VPtAl (P63/mmc), on the lattice of MnPtAl / LAK / net magnetic moment 0.78 μB/atom
BaEuZr2O6 (P4/mmm) / DFT (r2SCAN) / net magnetic moment 0.70 μB/atom
Cu5SbSiS7 (P1) / DFT (r2SCAN) / net magnetic moment 0.00 μB/atom
MnFeSi (P-62m) / DFT (r2SCAN) / net magnetic moment 1.66 μB/atom
Rb2CrSnF6 (C2/m) / r2SCAN+U / net magnetic moment 0.00 μB/atom
Na3MgCo2O6 (C2) / r2SCAN+U / net magnetic moment 0.00 μB/atom
Ag2MnSb2S6 (C2/m) / DFT (r2SCAN) / net magnetic moment 0.00 μB/atom
Mn2PtTe6 (P-31m) / r2SCAN+rVV10 / net magnetic moment 0.72 μB/atom